Simulation summary

With r2SCAN meta-GGA, we obtain for a random solid solution of Gd2TiRuO7 (space group Fd-3m) a mean sizes of spin moments in atomic spheres (Gd) of 6.82 μB and a mean sizes of spin moments in atomic spheres (Ru) of 1.19 μB.

With r2SCAN+U, we obtain for a random solid solution of YAl0.25V0.75O3 (space group Pnma) a mean sizes of spin moments in atomic spheres (V) of 1.51 μB.

Calculations on a random solid solution of Nb0.75Mo0.25Se2 (space group P63/mmc) with r2SCAN+rVV10 yield a mean sizes of spin moments in atomic spheres (Nb) of 0.25 μB and a mean sizes of spin moments in atomic spheres (Mo) of 0.23 μB.

With r2SCAN meta-GGA, we obtain for a random alloy of Co1.5Pd0.5MnAl (space group Fm-3m) a mean sizes of spin moments in atomic spheres (Co) of 1.14 μB, a mean sizes of spin moments in atomic spheres (Pd) of 0.19 μB, a mean sizes of spin moments in atomic spheres (Mn) of 3.24 μB and a mean sizes of spin moments in atomic spheres (Al) of 0.09 μB.